We ran HSE06 with charge correction on a 10 nm film of Ga19In17N36 doped with calcium and found that its level above the valence edge is 0.5151 eV. When the Ca impurity in Al4Ga32N36 is calculated with VASP (PBE+U), the level above the valence edge is 0.8025 eV, the log10 of the hole capture coefficient is -6.06 cm³/s, the DLTS peak temperature is 353 K and the luminescence energy is 2.24 eV.